First-principles data

DFT (PBEsol) run on MgNi2Sn in Fm-3m finished: unit cell volume = 226.1 Å³, number of atoms in the cell = 16
SevenNet-0 (machine-learned potential) run on monoclinic Ta4NbWCN5 in Pm finished: unit cell volume (Z = 1) = 137.3 Å³
rev-vdW-DF2 run on tetragonal KCdCl2Br in P4/mmm finished: unit cell volume (Z = 1) = 149.7 Å³, volume per atom = 29.95 Å³
DFT (PBEsol) run on hexagonal ThPd2H2 in P6/mmm finished: unit cell volume (Z = 1) = 65.99 Å³, volume per atom = 13.20 Å³
r2SCAN+rVV10 run on monoclinic La3AlSn3 in C2/m finished: unit cell volume (Z = 4) = 818.2 Å³
MS2 run on NaCl-type ZnTe finished: unit cell volume (Z = 4) = 178.6 Å³
r2SCAN+rVV10 run on orthorhombic Cd3AsAt3 in Amm2 finished: unit cell volume (14 atoms) = 537.0 Å³, volume per atom = 38.36 Å³
DFT (r2SCAN) run on tetragonal La2Zn2O2Te2Se in I-4m2 finished: unit cell volume (18 atoms) = 424.1 Å³
PBEsol+D3(BJ)-ATM run on cubic ZnHg3Te4 in P-43m finished: unit cell volume = 253.3 Å³, number of formula units Z = 1
RPBE run on trigonal GaAl2SbAs2 in P3m1 finished: unit cell volume (Z = 1) = 161.0 Å³, volume per atom = 26.83 Å³
DFT (r2SCAN) run on monoclinic K3Ba6BiSb2O3 in C2/m finished: unit cell volume (30 atoms) = 930.0 Å³, volume per atom = 31.00 Å³
r2SCAN+rVV10 run on tetragonal La4CeP5 in I4/m finished: unit cell volume (Z = 2) = 544.6 Å³, volume per atom = 27.23 Å³
hybrid DFT (HSE06) run on La3YO6 in R-3 finished: unit cell volume (hexagonal axes) = 1043 Å³, number of atoms in the cell = 60
DFT (LDA) run on tetragonal BaSrTi2O6 in P4/mmm finished: unit cell volume (10 atoms) = 118.2 Å³
r2SCAN-L run on orthorhombic HfTa2WC4 in Pmm2 finished: unit cell volume (8 atoms) = 90.21 Å³
r2SCAN+rVV10 run on monoclinic ordered Zn0.5Hg0.5Se in P21/m finished: unit cell volume (8 atoms) = 206.4 Å³
DFT (r2SCAN) run on CrTiWN3 in P3m1 finished: unit cell volume = 55.95 Å³, number of atoms in the cell = 6
MACE-MPA-0 (a learned potential that was trained on PBE), at its own relaxed structure and not DFT's run on hexagonal HoB2 in P6/mmm finished: unit cell volume = 35.07 Å³, number of atoms in the cell = 3, volume per atom = 11.69 Å³
CHGNet 0.3.0 (machine-learned potential) run on rock-salt YSb in Fm-3m finished: unit cell volume = 240.1 Å³, number of atoms in the cell = 8, volume per atom = 30.02 Å³
PET-OMat-S (machine-learned potential) run on orthorhombic Ag2CuZn3 in Cmmm finished: unit cell volume (24 atoms) = 362.8 Å³
RPBE run on rock-salt SrO in Fm-3m finished: unit cell volume (8 atoms) = 146.1 Å³, volume per atom = 18.27 Å³
DFT (r2SCAN) run on NaGe2VO6 in C2/c finished: unit cell volume (40 atoms) = 462.0 Å³
DFT (r2SCAN) run on loellingite FeAs2 finished: unit cell volume = 89.89 Å³, number of atoms in the cell = 6
DFT (r2SCAN) run on B2 TiPd in Pm-3m finished: unit cell volume (2 atoms) = 31.46 Å³